Computed values

MnFeSn4 [I422] by PBEsol (remark: other calculations of this phase find no net moment) -> net moment per formula unit 3.34 μB
NdIrPt2Be2 [Pmma] by r2SCAN+rVV10 (remark: 4f moments left out) -> net magnetic moment 0.00 μB/formula unit
CdZnS2 [Pna21] by r2SCAN+rVV10 -> total magnetic moment 0.00 μB/formula unit
β-CeF4K by r2SCAN+U -> total spin moment 1.00 μB per formula unit